* TiP-type HfP in P63/mmc: DFT-LDA volume of the unit cell (Z = 4) 137.7 Å³